Simulation summary

compound, space group, method, result
SnIrZr₂, P2₁/m, r²SCAN, conventional cell volume 173.6 Å³; number of formula units Z 2
TiRh, P2/m, r²SCAN, conventional cell volume (Z = 3) 88.30 Å³; volume per atom 14.72 Å³
bismuth bromide, R-3, r2SCAN+D4, "conventional cell volume (hexagonal axes, 24 atoms) 865.0 Å³"
InZnNiP, P3m1, SevenNet-0 (machine-learned potential), conventional cell volume (Z = 1) 71.75 Å³; volume per atom 17.94 Å³